r2SCAN meta-GGA predicts that cubic V$_{2}$MoCr [F$\bar{4}$3m] has an absorption of a small sphere in water (400 to 700 nm) of 9.4 μm²/μm³ and an absorption of a small sphere in water (700 to 1350 nm) of 4.1 μm²/μm³.

r2SCAN meta-GGA predicts that Sc4CoNi3 [P4/mmm] has a largest spin moment within a sphere of 1.31 μB.

a learned potential gives amorphous silicon aluminum scandium oxide (Al/(Si+Al+Sc) = 0.31, Sc/(Si+Al+Sc) = 0.05) a density of 2.414 g/cm³, a number density of 71.047 atoms/nm³ and a mean coordination of the cations of 4.135.

r2SCAN meta-GGA gives cubic Ba$_{2}$PdNbO$_{6}$ [Fm$\bar{3}$m] a bulk modulus of 156 GPa.

r2SCAN meta-GGA predicts that tetragonal Ce$_{2}$CdN$_{2}$Se$_{2}$ [P4$_{2}$/nmc] has a mean electron effective mass of 17.00 electron masses.

HSE06 hybrid DFT predicts that orthorhombic ScNbO$_{4}$ [Cmmm] (uniaxially strained by +0.8% along [100]) has a mean electron effective mass of 0.84 electron masses.

DFT (PBEsol) gives tetragonal KV$_{2}$S$_{2}$O [P4/mmm] ((001) in-plane biaxial strain of +1.6%) a volume of 17.6 Å³ per atom.

PET-MAD-S 1.6+D3(BJ) (machine-learned potential) gives orthorhombic YScGaN$_{3}$ [Imm2] (5 GPa) a volume of 11.5 Å³ per atom.